DFT results

tetragonal ZrV₄C₄ (space group I4/m); PBEsol+DMFT; electronic specific-heat coefficient γ 13.572 mJ/(mol K²)
Hf4Ru3Co (space group Pmmm), +0.5% biaxial strain in the (001) plane; PBEsol+DMFT; electronic specific-heat coefficient γ 16.376 mJ/(mol K²)
rhombohedral V₆C₃O (space group R3); PBEsol+DMFT; electronic specific-heat coefficient γ 13.65 mJ/(mol K²)
orthorhombic In₃Nb₂Sc (space group Cmmm); PBEsol+DMFT; electronic specific-heat coefficient γ 7.698 mJ/(mol K²)
rhombohedral Cu₄Ag₂Ni (space group R3m), at 10 gigapascals; PBEsol+DMFT; electronic specific-heat coefficient γ 10.157 mJ/(mol K²)
Mo3GaB3 (space group Imm2); PBEsol+DMFT; electronic specific-heat coefficient γ 6.832 mJ/(mol K²)
tetragonal AlCuAg₂Se₄ (space group I4̄); PBEsol+DMFT; electronic specific-heat coefficient γ 17.792 mJ/(mol K²)
IrCo3 (space group Pm-3m), on the lattice of IrPd3; PBEsol+DMFT; electronic specific-heat coefficient γ 213.72 mJ/(mol K²)